Compound  Symmetry  Theory  Result
ScCu2In3  P6/mmm, hexagonal  HSE  unit cell volume 120.2 Å³; number of formula units Z 1; volume per atom 20.03 Å³
SrFe2ScAsO3  I4mm, tetragonal  r2SCANh  unit cell volume 233.8 Å³; number of formula units Z 2
Si3Ge5  R3m  r²SCAN  unit cell volume (hexagonal axes) 521.1 Å³; number of atoms in the cell 24
GaAlB2P4  Cm, monoclinic  PET-OMat-S (machine-learned potential)  unit cell volume 253.9 Å³; number of formula units Z 2; volume per atom 15.87 Å³
Sr2PtCu  P6_3/mmc, hexagonal  CHGNet 0.3.0 (machine-learned potential)  unit cell volume (Z = 2) 259.1 Å³
barium hexafluorohafnate (BaHfF6)  Cmme, orthorhombic  GGA-PBE  unit cell volume 494.1 Å³; number of formula units Z 4
NbAs  I41md  PET-OMAD-S (machine-learned potential)  unit cell volume 137.6 Å³; number of atoms in the cell 8
cesium silver bismuth bromide (Cs2AgBiBr6)  Fm-3m, cubic  HSE  unit cell volume 1487 Å³; number of atoms in the cell 40